## Y5AgAu2 (I4/mcm)
r²SCAN results
energy above hull: 65 meV/atom
cohesive energy: 4.34 eV/atom
states at Fermi level: 0.91 per eV per atom
unenhanced Sommerfeld coefficient: 17.12 mJ/(mol K²)
density: 7.48 g/cm³
formation energy with spin-orbit coupling: -0.576 eV/atom

## TaRh2Pt3 (Fddd)
r²SCAN results
energy above hull: 67 meV/atom
cohesive energy: 6.46 eV/atom
states at Fermi level: 0.84 per eV per atom
unenhanced Sommerfeld coefficient: 11.94 mJ/(mol K²)
density: 17.92 g/cm³
formation energy with spin-orbit coupling: -0.477 eV/atom

## Sc2AuZn (P4/mmm)
r²SCAN results
energy above hull: 6 meV/atom
cohesive energy: 3.88 eV/atom
states at Fermi level: 0.54 per eV per atom
unenhanced Sommerfeld coefficient: 5.08 mJ/(mol K²)
density: 7.76 g/cm³
formation energy with spin-orbit coupling: -0.664 eV/atom

## CdNiSn2N4 (I-4), (1,1) superlattice
PBEsol+DMFT results
electronic heat capacity coefficient γ: 27.640 mJ/(mol K²)

## CrNi4 (I4/m)
PBEsol+DMFT results
electronic heat capacity coefficient γ: 26.800 mJ/(mol K²)

## TaRh2Au (Pmmn)
r²SCAN results
energy above hull: 36 meV/atom
cohesive energy: 6.00 eV/atom
states at Fermi level: 0.54 per eV per atom
unenhanced Sommerfeld coefficient: 5.12 mJ/(mol K²)
density: 15.83 g/cm³
formation energy with spin-orbit coupling: -0.459 eV/atom

## ZrSi2O6 (C2/c)
harmonic phonons in HSE06 (as a correction to r²SCAN's) results
vibrational entropy at 298 K by HSE06: 132.3 J/(mol K)
harmonic heat capacity at 298 K by HSE06: 143.1 J/(mol K)
ratio of the lowest phonon gap's upper edge to its lower (1 if there is no gap) by HSE06: 1.02
highest phonon at Γ without the LO shift by HSE06: 1116 cm⁻¹
most imaginary phonon (negative, or 0 if there is none) by HSE06: 0 cm⁻¹
lowest optical phonon at Γ (negative if imaginary) by HSE06: 100 cm⁻¹

## rubidium tetracyanoplatinate(II) (Rb2Pt(CN)4) (Imma)
r²SCAN results
vibrational entropy (50 K): 62 J/(mol K)
vibrational entropy (100 K): 136 J/(mol K)
vibrational entropy (200 K): 243 J/(mol K)
vibrational entropy (298 K): 321 J/(mol K)
vibrational entropy (600 K): 477 J/(mol K)
vibrational entropy (1000 K): 603 J/(mol K)

## HfIr6Ga5 (Immm)
r²SCAN results
energy above hull: 53 meV/atom
cohesive energy: 5.85 eV/atom
states at Fermi level: 0.26 per eV per atom
unenhanced Sommerfeld coefficient: 7.3 mJ/(mol K²)
density: 16.09 g/cm³
formation energy with spin-orbit coupling: -0.551 eV/atom

## LaPd2Ga2 (P4/nmm)
r²SCAN results
vibrational entropy (50 K): 35.5 J/(mol K)
vibrational entropy (100 K): 88.5 J/(mol K)
vibrational entropy (200 K): 162.5 J/(mol K)
vibrational entropy (298 K): 210.0 J/(mol K)
vibrational entropy (600 K): 295.5 J/(mol K)
vibrational entropy (1000 K): 359.0 J/(mol K)

## YZr2Ag (P4mm)
r²SCAN results
energy above hull: 108 meV/atom
cohesive energy: 4.65 eV/atom
states at Fermi level: 0.73 per eV per atom
unenhanced Sommerfeld coefficient: 6.92 mJ/(mol K²)
density: 6.65 g/cm³

## C7H5KOS (C2/c)
r²SCAN+rVV10 results
isochoric heat capacity (50 K): 48 J/(mol K)
isochoric heat capacity (100 K): 81 J/(mol K)
isochoric heat capacity (200 K): 123 J/(mol K)
isochoric heat capacity (298 K): 160 J/(mol K)
isochoric heat capacity (600 K): 249 J/(mol K)
isochoric heat capacity (1000 K): 303 J/(mol K)

## Sr3BiO5 (Pm)
PET-MAD, harmonic, at constant volume, on a structure that the potential relaxed and DFT didn't results
harmonic heat capacity at 298 K by a learned potential: 193.5 J/(mol K)

## germanium triphosphide (GeP3) (R-3m)
r²SCAN+rVV10 results
isochoric heat capacity (50 K): 16.8 J/(mol K)
isochoric heat capacity (100 K): 44.4 J/(mol K)
isochoric heat capacity (200 K): 75.6 J/(mol K)
isochoric heat capacity (298 K): 87.2 J/(mol K)
isochoric heat capacity (600 K): 96.4 J/(mol K)
isochoric heat capacity (1000 K): 98.4 J/(mol K)

## Ga7AlP8 (F-43m)
r²SCAN results
isochoric heat capacity (50 K): 69 J/(mol K)
isochoric heat capacity (100 K): 168 J/(mol K)
isochoric heat capacity (200 K): 294 J/(mol K)
isochoric heat capacity (298 K): 344 J/(mol K)
isochoric heat capacity (600 K): 384 J/(mol K)
isochoric heat capacity (1000 K): 394 J/(mol K)

## TaTcIrGa (F-43m)
r²SCAN results
energy above hull: 0.0 meV/atom
cohesive energy: 6.66 eV/atom
states at Fermi level: 0.03 per eV per atom
unenhanced Sommerfeld coefficient: 0.28 mJ/(mol K²)
density: 15.03 g/cm³
formation energy with spin-orbit coupling: -0.612 eV/atom

## VCrPt2 (P4/mmm)
PBEsol+DMFT results
electronic heat capacity coefficient γ: 28.704 mJ/(mol K²)

## Co21Ge2B6 (Fm-3m)
r²SCAN results
vibrational entropy (50 K): 35 J/(mol K)
vibrational entropy (100 K): 162 J/(mol K)
vibrational entropy (200 K): 447 J/(mol K)
vibrational entropy (298 K): 676 J/(mol K)
vibrational entropy (600 K): 1137 J/(mol K)
vibrational entropy (1000 K): 1494 J/(mol K)

## Sc2Rh4Ga3 (C2/m)
r²SCAN results
energy above hull: 90 meV/atom
cohesive energy: 5.13 eV/atom
states at Fermi level: 0.25 per eV per atom
unenhanced Sommerfeld coefficient: 5.22 mJ/(mol K²)
density: 8.68 g/cm³

## Ba3Sr7Ca2 (P2/m)
r²SCAN results
energy above hull: 63 meV/atom
cohesive energy: 1.85 eV/atom
states at Fermi level: 0.83 per eV per atom
unenhanced Sommerfeld coefficient: 23.5 mJ/(mol K²)
density: 2.65 g/cm³

## Sc2RhPdGa4 (Amm2)
r²SCAN results
energy above hull: 12 meV/atom
cohesive energy: 4.42 eV/atom
states at Fermi level: 0.51 per eV per atom
unenhanced Sommerfeld coefficient: 9.52 mJ/(mol K²)
density: 7.21 g/cm³

## CoNi4Al5 (P3m1)
PBEsol+DMFT results
electronic heat capacity coefficient γ: 23.49 mJ/(mol K²)

## Ag2HgSiTe4 (I-42m)
r²SCAN+rVV10 results
isochoric heat capacity (50 K): 104.0 J/(mol K)
isochoric heat capacity (100 K): 152.8 J/(mol K)
isochoric heat capacity (200 K): 183.2 J/(mol K)
isochoric heat capacity (298 K): 191.2 J/(mol K)
isochoric heat capacity (600 K): 197.6 J/(mol K)
isochoric heat capacity (1000 K): 198.4 J/(mol K)

## Cu6MnWSe8 (P-4m2)
r²SCAN results
energy above hull: 10 meV/atom
cohesive energy: 3.80 eV/atom
states at Fermi level: 0.23 per eV per atom
unenhanced Sommerfeld coefficient: 8.6 mJ/(mol K²)
density: 5.96 g/cm³
formation energy with spin-orbit coupling: -0.367 eV/atom

## ScIrFeGa (F-43m)
PBEsol+DMFT results
electronic heat capacity coefficient γ: 36.452 mJ/(mol K²)

## CoCuAl2 (P4/mmm)
PBEsol+DMFT results
electronic heat capacity coefficient γ: 7.088 mJ/(mol K²)

## CaNiCu (Imma)
r²SCAN results
energy above hull: 7 meV/atom
cohesive energy: 3.65 eV/atom
states at Fermi level: 0.33 per eV per atom
unenhanced Sommerfeld coefficient: 2.34 mJ/(mol K²)
density: 5.67 g/cm³

## Ca2Au7In (P-4m2)
r²SCAN results
energy above hull: 52 meV/atom
cohesive energy: 3.57 eV/atom
states at Fermi level: 0.31 per eV per atom
unenhanced Sommerfeld coefficient: 7.2 mJ/(mol K²)
density: 12.06 g/cm³
formation energy with spin-orbit coupling: -0.517 eV/atom

## Sn3GeO5 (P2_1)
r²SCAN, harmonic results
ratio of the lowest phonon gap's upper edge to its lower (1 if there is no gap) by r2SCAN: 1.03
zero-point energy by r2SCAN: 54.8 meV per atom
vibrational entropy at 298 K by r2SCAN: 241.2 J/(mol K)

## MgAg2Au2 (C2/m)
r²SCAN results
energy above hull: 24 meV/atom
cohesive energy: 3.13 eV/atom
states at Fermi level: 0.27 per eV per atom
unenhanced Sommerfeld coefficient: 3.15 mJ/(mol K²)
density: 12.13 g/cm³
formation energy with spin-orbit coupling: -0.268 eV/atom

## In2Sn2O5 (P2_1/c)
PET-MAD, harmonic, on a structure that the potential relaxed and DFT didn't results
ratio of the lowest phonon gap's upper edge to its lower (1 if there is no gap) by a learned potential: 1
zero-point energy by a learned potential: 53.5 meV per atom
vibrational entropy at 298 K by a learned potential: 222.3 J/(mol K)

## Ti3CrCN (Amm2)
PBEsol+DMFT results
electronic heat capacity coefficient γ: 14.358 mJ/(mol K²)